Task: estimate the SCAN result for LiTaN2 in I-42d.
Answer: atomic volume 13 Å^3/atom

Task: estimate the r²SCAN result for Li3Rh2PuS6 (lithium rhodium plutonium sulfide) in #12.
Answer: d_NN(Rh–S) 2.42 Å, d_NN(Li–S) 2.46 Å and d_NN(Pu–S) 2.71 Å

Q: What does revTPSS give for Rb(H2SeO3)(HSeO3) in P212121?
A: The enthalpy of formation is -1.0 eV/atom.

Task: estimate the r2SCAN+D3(BJ) result for C6H2B2Cl2Se4 in #2 (-3% biaxial strain in the (001) plane).
Answer: m_e* 1.13 m_0

Q: What does HSE06 give for Zn2TeS in #115?
A: The calculated E_g (direct) is 1.91 eV, the bandgap calculated with spin–orbit coupling (SOC) is 1.66 eV and the calculated smallest direct gap including spin–orbit coupling (SOC) is 1.66 eV.
In experiments on ZnS0.5Te0.5 (alloy), the band gap is 2.36 eV.

Q: What does r2SCAN+rVV10 with HSE06 band edges give for a BaMg2P2(10-11) [P-3m1]/CdS(10-10) [P63mc] junction?
A: The valence-band edge of BaMg2P2 above that of CdS is 0.898 eV and the conduction-band edge of BaMg2P2 above that of CdS is 0.463 eV.

Q: What does r²SCAN give for intermetallic ErFe6Ga6 in #71?
A: The elastic constant C11 is 246 GPa, the elastic constant C12 is 60.8 GPa, the elastic constant C13 is 87.2 GPa, the elastic constant C22 is 267 GPa, the elastic constant C23 is 49.5 GPa and the elastic constant C33 is 255 GPa.

Q: What does r2SCAN+rVV10 give for Sm(OH)2Br in P21/m?
A: The enthalpy of formation is -2.2 eV/atom.

Q: What does r²SCAN give for Sr2Cu2O5 (strontium copper oxide) in #55?
A: The mean Bader charge on strontium atoms is 1.61 e, the mean Bader charge on copper atoms is 1.26 e and the mean Bader charge on oxygen atoms is -1.15 e.

Task: estimate the r2SCAN+rVV10 result for the (101) facet of AgCd2GaTe4 (silver cadmium gallium telluride) in #121 (terminated by half a plane of Ag over Te).
Answer: surface energy per unit area 0.5 J/m²

Q: What does r²SCAN give for intermetallic Ti5TaFe4 in #123?
A: The total magnetic moment per atom is 0.0 μ_B/atom.

Task: estimate the r²SCAN result for intermetallic SrPd4In8 in #139.
Answer: occupation n_4d per Pd atom 9.4, centroid of the occupied Pd 4d PDOS (E_F = 0) -3.21 eV, occupation n_5s per In atom 1.1, centroid of the occupied In 5s PDOS (E_F = 0) -5.92 eV, occupation n_5p per In atom 2.1 and centroid of the occupied In 5p PDOS (E_F = 0) -3.48 eV

Task: estimate the r²SCAN result for amorphous W61Ni39 (remark: a learned potential made the glass; some cells are partly ordered).
Answer: 300 K resistivity by the Kubo-Greenwood (KG) method 137 μΩ·cm

Q: What does r²SCAN give for the complex formed by an O vacancy and an O vacancy in monoclinic zirconium dioxide in #14 (remark: at or just beyond a band edge in HSE06)?
A: The E(2−/3−) - E_VBM is 4.39 eV.

Task: estimate the r²SCAN result for Na2UZr2S6 in C2/m.
Answer: density of states at the Fermi level with spin-orbit coupling 0.36 per eV per atom

Task: estimate the r2SCAN+rVV10 result for the (010) surface of Ag2CdSnTe3S in Cm (remark: perhaps lowered by a distortion).
Answer: surface energy per unit area 0.5 J/m²

Q: What does r2SCAN+rVV10 shifted to the HSE06 gap give for Rb2LiNp3S8 (rubidium lithium neptunium sulfide) in #1?
A: The calculated E_onset − E_g is 0.16 eV, the lowest photon energy with direct absorption coefficient α_dir ≥ 10 μm⁻¹ is 1.84 eV, the α_dir(589 nm) is 11 per μm and the limiting efficiency of a 0.5-micrometre-thick solar cell based on the direct absorption spectrum is 27.5 %.

Q: What does r²SCAN give for intermetallic Ca2ZrIr3 in #194?
A: The density of states at the Fermi level with spin-orbit coupling is 0.81 per eV per atom and the E_coh with spin-orbit coupling is 5.45 eV/atom.

Q: What does r2SCAN+rVV10 give for RbNaGe2As2 in #156?
A: The hole eff. mass (ab plane) is 1.7 m_0 and the hole effective mass along c is 0.12 m_0.

Task: estimate the r²SCAN result for γ-stannous fluoride in #92 (remark: signs depend on the cell's orientation).
Answer: ionic contribution to the Pockels coefficient r41 0.82 pm/V

Task: estimate the HSE06 result for BaMgS2 (barium magnesium sulfide) in #63.
Answer: calculated E_g (direct) 3.36 eV and bandgap calculated with spin–orbit coupling (SOC) 3.22 eV

Task: estimate the r2SCAN + SOC result for Sn2TeSe6 in C2/m (remark: The undoped crystal's own electrons and holes change the coefficient by 10 μV/K or more up to 10¹⁹ per cm³ at 600 K and up to 10²⁰ at 900 K, and the second set's often at heavier doping and lower temperature too. Those values, of which some even have their sign reversed, hang on the gap, and on giving electrons and holes the same relaxation time. r2SCAN usually makes a gap too narrow. HSE06 gives these bands a gap of 0.58 eV).
Answer: S (undoped, highest-σ direction, 300 K) -339 μV/K, S (undoped, highest-σ direction, 600 K) -204 μV/K, S (undoped, highest-σ direction, 900 K) -149 μV/K, intrinsic Seebeck coefficient along the second most conductive axis at 300 K 179 μV/K, intrinsic Seebeck coefficient along the second most conductive axis at 600 K 69 μV/K and intrinsic Seebeck coefficient along the second most conductive axis at 900 K 25 μV/K

Q: What does r2SCAN + SOC give for hole-type charge carriers in Cu3Au-type Pd3Sn (remark: The undoped crystal's own electrons and holes change the coefficient by 10 μV/K or more up to 10²¹ per cm³ at 300 K, up to 10²¹ at 600 K and up to 10²¹ at 900 K, and the second set's often at heavier doping and lower temperature too. Those values hang on the overlap, and on giving electrons and holes the same relaxation time)?
A: The Seebeck coefficient α for a doping density of 1e+18/cm³ at 600 K is 63 μV/K, the Seebeck coefficient α for a doping density of 1e+19/cm³ at 600 K is 63 μV/K, the Seebeck coefficient α for a doping density of 1e+20/cm³ at 600 K is 65 μV/K and the Seebeck coefficient α for a doping density of 1e+21/cm³ at 600 K is 66 μV/K.

Task: estimate the r²SCAN result for Cd5HgS6 in P31m.
Answer: minimum optical phonon frequency ω_min at the Γ point (imaginary modes negative) 35.57 cm^-1, lattice thermal conductivity at 300 K, averaged over x, y and z 3.419 W/m·K and lattice contribution to the c-axis thermal conductivity at 300 K 3.826 W/m·K